When Au2Pd5La (I4/mmm) is calculated with DFT (r2SCAN), the bulk elastic modulus is 135 GPa.

We ran DFT (r2SCAN) on ordered Ba0.8Ca0.2F2 (I4/m) and found that its bulk elastic modulus is 65 GPa.

When Pd3Pt6Ag (P-3m1) is calculated with DFT (r2SCAN), the bulk elastic modulus is 218 GPa.

When Hf7PbO16 (P1) is calculated with DFT (r2SCAN), the bulk elastic modulus is 198 GPa.